| Crystal | Symmetry | Theory | Cell volume V [Å³] | Number of formula units Z |
|---|---|---|---|---|
| Ca₂Cu₃Be₄Al₃ | Cmmm | r²SCAN | 351.6 | 2 |